Simulation summary

Q: What does r²SCAN give for tetragonal LaPt2AuSi (P4/nmm)?
A: The hyperbolic bandwidth is 0.00 eV and the interband ε2 averaged over 800–2500 nm is 30.

Task: estimate the r²SCAN result for orthorhombic Y2Pd5Cu5 (Pmmm).
Answer: hyperbolic bandwidth 0.00 eV and interband ε2 averaged over 800–2500 nm 38

Q: What does r²SCAN give for tetragonal SrNiRhP2 (I-4m2)?
A: The hyperbolic bandwidth is 0.00 eV and the interband ε2 averaged over 800–2500 nm is 23.

Task: estimate the r²SCAN result for monoclinic CaMg9Pd3 (C2/m).
Answer: hyperbolic bandwidth 0.00 eV and interband ε2 averaged over 800–2500 nm 46